{"formula": "alpha-Ga2O3", "sg": "R-3c", "case": "(01-12) surface, ending in O over Ga, from the bulk band edges", "xc": "HSE06", "surface electron affinity [eV]": 3.31, "experimental value": "Ga2O3 (C2/m): surface electron affinity 4 eV"}
{"formula": "Sn4SrNa2", "sg": "C2/c", "xc": "r2SCAN", "mean imaginary dielectric constant ε₂ due to interband transitions at wavelengths of 800 to 2500 nm": 14}
{"formula": "Fe5Ni3", "sg": "Cmmm", "xc": "r2SCAN", "formation energy per atom [eV per atom]": -0.05}
{"formula": "Bi2ErTl3Se6", "sg": "C2/m", "xc": "HSE06", "remark": "4f levels left out", "theoretical VBM–CBM gap [eV]": 1.19}
{"formula": "Zn3BeSe4", "sg": "I-42m", "case": "interstitial Zn", "xc": "r2SCAN with HSE06 band edges", "(2+/+) charge transition level above the VBM [eV]": 2.00, "(2+/+) charge transition level below the CBM [eV]": 0.97, "(+/0) charge transition level above the VBM [eV]": 2.07, "(+/0) charge transition level below the CBM [eV]": 0.91}
{"formula": "Zn2RuLa", "sg": "C2/c", "xc": "r2SCAN", "magnitude of e²qQ/h at the Ru site [MHz]": 206, "highest-frequency Ru NQR line [MHz]": 60.4, "EFG V_zz (Zn) [×10²¹ V/m²]": 5.34, "η_Q(Zn)": 0.77, "magnitude of e²qQ/h at the Zn site [MHz]": 15.8, "highest-frequency Zn NQR line [MHz]": 4.33}
{"formula": "amorphous As27In15S58", "xc": "r2SCAN+rVV10", "remark": "a learned potential made the glass", "harmonic phonon specific heat at 500 K [J/g·K]": 0.430, "harmonic phonon specific heat at 600 K [J/g·K]": 0.435}
{"formula": "InCoPt2", "sg": "P4/mmm", "xc": "PBEsol", "density of states within about 0.2 eV of the Fermi energy [states/eV per atom]": 1.096, "⟨v_F⟩ [10⁵ m/s]": 2.292, "near-E_F spin polarization [%]": -75.50, "modulus of rigidity (Hill average) [GPa]": 75.02, "aggregate Young's modulus Y (VRH) [GPa]": 200.7, "C11 [GPa]": 259.2}